## InZn (Pmmn)
SG4 results
average DOS within approximately ±0.2 eV of the Fermi level: 0.342 states/eV per atom
average Fermi velocity: 12.73 10⁵ m/s